[PBE+D3(BJ)] Mo2S5Se3W2 (Pm): unit cell volume = 220.2 Å³, number of formula units Z = 1, volume per atom = 18.35 Å³
[r2SCAN+U+rVV10] BiCuNi2O6 (Pc): volume of the conventional unit cell (Z = 2) = 205.6 Å³
[HSE06+D3] chalcopyrite copper gallium sulfide: unit cell volume (16 atoms) = 291.2 Å³
[PBE] PtIrNi2Si4 (Pm): unit cell volume (8 atoms) = 109.5 Å³, volume per atom = 13.68 Å³
[r2SCAN+rVV10] Ir3Mn (P2/m): volume of the conventional unit cell (Z = 1) = 55.70 Å³
[PBEsol] Ca2P2SSr2 (I4/mmm): unit-cell volume (Z = 2) = 397.5 Å³
[PET-OMAD-S (machine-learned potential)] Ag2Ba2S2Se3TeY2 (Cm): volume of the conventional unit cell (24 atoms) = 616.0 Å³, volume per atom = 25.67 Å³
[PBE] Ge2O8SiZr (P2/m): volume of the unit cell (12 atoms) = 122.3 Å³
[r2SCAN] ScHf3N4 (Pm-3m): conventional cell volume = 91.96 Å³, number of formula units Z = 1
[PBEsol] InGa3AsSb3 (R3m): unit cell volume (hexagonal axes) = 684.9 Å³, number of atoms in the cell = 24
[N12] Hg3SnSe3Te (Amm2): cell volume = 403.3 Å³, number of atoms in the cell = 16
[BEEF-vdW] Ba2NbO4 (I4/mmm): unit cell volume (Z = 2) = 231.5 Å³
[r2SCAN] Ga2La3Li2 (C2/m): volume of the conventional unit cell = 364.6 Å³, number of atoms in the cell = 14
[r2SCAN] InIr3V2 (P4/mmm): conventional cell volume (6 atoms) = 88.14 Å³, volume per atom = 14.69 Å³
[r2SCAN+rVV10] Ag5CdCl8 (I-4): unit cell volume (Z = 2) = 610.7 Å³
[PBE] PbSSe2Zn2 (P-3m1): unit cell volume (Z = 1) = 129.2 Å³